crystal  space group  theory  result
WNi3  P63/mmc  r2SCAN meta-GGA  unit cell volume 93.22 Å³; number of atoms in the cell 8
La$_{3}$C$_{2}$N$_{2}$  I4/mmm  r2SCAN+rVV10  cell volume (Z = 2) 257.3 Å³
BaZnO  P4/nmm  r2SCAN meta-GGA  unit-cell volume (Z = 12) 690.8 Å³
orpiment (As$_{2}$S$_{3}$)  -  r2SCAN+D4  unit cell volume 479.2 Å³; number of atoms in the cell 20
LaLuAl2O6  P4/mmm  DFT (PBE)  unit cell volume 105.0 Å³; number of formula units Z 1
Mn$_{2}$Ir  Pnma  r2SCAN meta-GGA  unit cell volume 166.3 Å³; number of formula units Z 4; volume per atom 13.86 Å³
TaMoS$_{3}$Se  P3m1  DFT-LDA  volume of the unit cell (6 atoms) 109.1 Å³
Sm8Ag31In9  R3m  r2SCAN meta-GGA  cell volume (hexagonal axes) 2946 Å³; number of atoms in the cell 144
LaRu$_{2}$GeAs  I4mm  r2SCAN meta-GGA  cell volume 187.3 Å³; number of formula units Z 2; volume per atom 18.73 Å³
Hf$_{2}$NbTe$_{2}$  I4/mmm  r2SCAN+rVV10  unit cell volume (10 atoms) 240.1 Å³
Ti2HgB2F2  P-3m1  r2SCAN+rVV10  conventional cell volume (7 atoms) 87.92 Å³
GeSiO4  C2221  PET-OMat-S (machine-learned potential)  cell volume 367.5 Å³; number of formula units Z 4
Hf$_{2}$ZrC$_{3}$  P$\bar{3}$m1  PET-MAD-S 1.6 (machine-learned potential)  conventional cell volume 76.32 Å³; number of formula units Z 1; volume per atom 12.72 Å³
Fe$_{3}$Rh$_{2}$  P4/mmm  r2SCAN meta-GGA  conventional cell volume 130.8 Å³; number of formula units Z 2; volume per atom 13.08 Å³
bismuthinite (Bi$_{2}$S$_{3}$)  -  rVV10  unit cell volume 520.3 Å³; number of atoms in the cell 20; volume per atom 26.01 Å³
cubic BaF2  Fm-3m  DFT (PBEsol)  unit cell volume 230.4 Å³; number of formula units Z 4
Hf$_{2}$NbSn  Cmcm  DFT (PBEsol)  volume of the conventional unit cell 319.8 Å³; number of atoms in the cell 16; volume per atom 19.98 Å³
LaPtSi  I4$_{1}$md  HSE06 hybrid DFT  volume of the conventional unit cell (Z = 4) 264.9 Å³
MgZr2O5  Cmcm  SevenNet-l3i5 (machine-learned potential)  unit cell volume 446.6 Å³; number of atoms in the cell 32; volume per atom 13.96 Å³
ThAu$_{2}$As$_{2}$  P$\bar{3}$m1  HSE06 hybrid DFT  unit cell volume (5 atoms) 112.6 Å³; volume per atom 22.51 Å³
SrCu$_{3}$Mn$_{4}$O$_{12}$  Im$\bar{3}$  DFT (PBE)  cell volume 386.4 Å³; number of formula units Z 2; volume per atom 9.660 Å³
Al$_{4}$B$_{4}$Sb$_{5}$As$_{3}$  P3m1  PET-OMat-S (machine-learned potential)  unit cell volume 348.3 Å³; number of formula units Z 1; volume per atom 21.77 Å³
La$_{7}$Mo$_{8}$O$_{24}$  P1  r2SCAN+U  volume of the unit cell 526.9 Å³; number of atoms in the cell 39
Na$_{3}$Sc$_{2}$O$_{4}$F  R$\bar{3}$m  r2SCAN meta-GGA  unit cell volume (hexagonal axes, 30 atoms) 350.4 Å³